Simulation summary

formula, symmetry, method, unit cell volume [Å³], number of atoms in the cell
AcS, Fm-3m, r²SCAN, 226.9, 8